Simulation summary

Crystal & Space group & Case & Method & Remark & Result \\
\hline
Rb2TiSe3 & Cmcm & - & r2SCAN+rVV10 & - & Ti quadrupolar coupling constant CQ (absolute value) 7.71 MHz; highest NQR transition frequency for Ti 1.61 MHz \\
bismuth aluminum oxide BiAlO3 & No. 160 & holes & HSE06 + SOC & - & thermoelectric power (TEP) at 900 K with doping of 1e+18 per cubic centimetre 849 uV/K; thermoelectric power (TEP) at 900 K with doping of 1e+19 per cubic centimetre 651 uV/K; thermoelectric power (TEP) at 900 K with doping of 1e+20 per cubic centimetre 453 uV/K; thermoelectric power (TEP) at 900 K with doping of 1e+21 per cubic centimetre 263 uV/K \\
Ce3NbO6Cl3 & P63/m & - & r2SCAN+U & metallic, and in good metals electrons carry most of the heat & Pugh ratio (K/G) 1.92; speed of sound (longitudinal) 5.37 km/s; transverse wave speed cT 2.97 km/s; average speed of sound 3.31 km/s; Debye temperature (ΘD) 396 K; minimum lattice contribution to the thermal conductivity 1.0 W/m·K \\
uranium iridium germanide UIr2Ge2 & No. 139 & - & hybrid DFT (HSE06) & not the ground state & DOS near EF (about ±0.2 eV) 0.386 states/eV per atom; spin polarisation in the vicinity of the Fermi level 36.04 %; highest spin moment of any atom 2.677 Bohr magnetons \\
Cu2CdGeSe3S & Cm & at 300 K & DFT (r2SCAN) & - & phonon frequency below which 50% of the heat is carried for a grain size of 100 nm 36 cm⁻¹; phonon frequency below which 90% of the heat is carried for a grain size of 100 nm 83 cm⁻¹ \\
CaAuZn2Sn & I4mm & - & DFT (r2SCAN) & - & Zn quadrupolar coupling constant CQ (absolute value) 2.72 MHz; highest NQR transition frequency for Zn 0.753 MHz; tin electric field gradient (Vzz) 5.06 ×10²¹ V/m²; electric field gradient asymmetry η at the tin nucleus 0.00 \\
wurtzite-stannite Cu2HgGeS4 & - & vacancy on the germanium sublattice (V_Ge) & r2SCAN with HSE06 band edges & further charges may be stable & full width at half maximum of the emission band at 300 K for hole capture at charge +1 0.25 eV \\
1T-ZrSe2 & P-3m1 & - & OFR2 & - & ΔHf -1.48 eV atom⁻¹ \\
Sr-Pd-In compound SrPd2In5 & No. 71 & - & DFT (r2SCAN) & - & partial DOS of Sr 4d states at EF per eV and Sr atom 0.27; partial DOS of Pd 4d states at EF per eV and Pd atom 0.15; partial DOS of In 5s states at EF per eV and In atom 0.046; partial DOS of In 5p states at EF per eV and In atom 0.27 \\
KMnHP3O10 & P-1 & - & r2SCAN+U shifted to the HSE06 gap & - & direct-transition absorption onset at α = 1 × 10⁴ cm⁻¹ 3.17 eV; theoretical energy difference ΔE (absorption onset minus band gap) 0.05 eV; linear absorption coefficient (direct transitions, 589 nm) 0.00 per μm; ideal solar cell efficiency for a 0.5 μm thick absorber with direct absorption only 2.9 % \\
amorphous Sc0.7Ca0.3O1.35 on Si & - & - & dielectric-dependent PBE0 & a learned potential made the glass; this method failed its lab check & theoretical electronic band gap of the insulating layer 5.758 eV \\
non-crystalline Co70Hf15Si15 (at.%) & - & - & DFT (r2SCAN) & a learned potential made the glass; this method failed its lab check & phonon thermal conductivity at 300 K 0.63 W/m·K \\
Ba3Si6O12N2 & No. 147 & holes & HSE06 + SOC & - & thermoelectric power (TEP) at 300 K with doping of 1e+18 per cubic centimetre 670 uV/K; thermoelectric power (TEP) at 300 K with doping of 1e+19 per cubic centimetre 473 uV/K; thermoelectric power (TEP) at 300 K with doping of 1e+20 per cubic centimetre 284 uV/K; thermoelectric power (TEP) at 300 K with doping of 1e+21 per cubic centimetre 121 uV/K \\
calcium nickel silicide CaNiSi2 & No. 63 & spin-orbit: if heavy & DFT (r2SCAN) & - & r2SCAN electron-phonon resistivity at 300 K in the lowest-resistivity direction, including any SOC correction 14.21 μΩ·cm; ρ_max/ρ_min over directions (r2SCAN, SOC-corrected where applicable) 2.22; electrical resistivity due to phonon scattering at 77 K in the Ziman approximation, using r2SCAN with any correction for spin-orbit interaction 2.53 μΩ·cm; temperature coefficient of the phonon-limited resistivity at 300 K (r2SCAN, with any spin-orbit correction) 0.380 % per K; Drude momentum relaxation time of electrons at 300 K in r2SCAN, with any spin-orbit coupling correction included 10.2 fs; plasma frequency (r2SCAN, with any SOC correction) 5.04 eV \\
Hf-Nb-Al compound Hf2NbAl & No. 63 & (110) surface & DFT (r2SCAN) & - & γ_surf 1.97 J m⁻² \\
MgCdTeSe & No. 160 & - & r2SCAN+rVV10 & - & Pugh ratio (K/G) 3.03; speed of sound (longitudinal) 3.70 km/s; transverse wave speed cT 1.77 km/s; average speed of sound 1.99 km/s; Debye temperature (ΘD) 190 K; minimum lattice contribution to the thermal conductivity 0.41 W/m·K \\
Fe-Co compound FeCo6 & No. 12 & - & DFT (r2SCAN) & - & D_calc 8.76 g/cc; energy above the convex hull of competing phases 6 meV per atom; cohesive energy (E_coh) 4.77 eV atom⁻¹; density of states at the Fermi level 0.86 per eV per atom \\
barium hexafluorogermanate(11-20) surface & No. 166 & terminated by 2 F, with BaGeF2 beneath & DFT (r2SCAN) & - & average surface stress (fxx + fyy)/2 (positive in tension) 0.7 N/m \\
silver bismuthate & No. 148 & holes & r2SCAN + SOC & The undoped crystal's own electrons and holes change the coefficient by 10 μV/K or more up to 10²¹ per cm³ at 300 K, up to 10²¹ at 600 K and up to 10²¹ at 900 K, and the second set's often at heavier doping and lower temperature too. Those values, of which some even have their sign reversed, hang on the overlap, and on giving electrons and holes the same relaxation time. r2SCAN can close a real gap. HSE06 gives these bands no gap & thermoelectric power (TEP) at 300 K with doping of 1e+18 per cubic centimetre -20 uV/K; thermoelectric power (TEP) at 300 K with doping of 1e+19 per cubic centimetre -19 uV/K; thermoelectric power (TEP) at 300 K with doping of 1e+20 per cubic centimetre -9 uV/K; thermoelectric power (TEP) at 300 K with doping of 1e+21 per cubic centimetre 56 uV/K \\
aluminum vanadium selenide AlV2Se4 & No. 227 & - & DFT (r2SCAN) & - & electric field gradient asymmetry η at the selenium nucleus 0.11 \\
Si11As4 & C2/m & - & a photodiode's simulation (drift-diffusion, with HSE06's gap and carriers and r2SCAN's spectrum) & - & PD bandwidth 59.62 GHz; bandwidth-efficiency product (BEP) 10.00 GHz; photocurrent density at saturation 20094.6 A/cm²; quantum efficiency η at λ = 850 nm 17 % \\
SrCa7Mn7TiO24 & No. 160 & - & DFT (r2SCAN) & - & asymptotic Curie temperature -471 K \\
Ti-Ta compound TiTa3 & No. 12 & - & EAM (force field) & - & highest phonon frequency at q = 0 for the cell used in the calculation 238.9 cm⁻¹ \\
CsCo2PdCl8 & R-3 & - & r2SCAN+U+rVV10 & - & ΔE_hull 88 meV per atom; D_calc 3.53 g/cc \\